Calculated properties

formula  space group  system  method  avg. surface energy γs [J/m^2]  isotropic part of the mean tensile surface stress [N/m]
HoFe₄Al₈  I4/mmm, No. 139  (100)-oriented surface, HoAl₄ termination above Al and, on the other side, Al termination above Al and 4 Fe  r2SCAN  1.66  1.3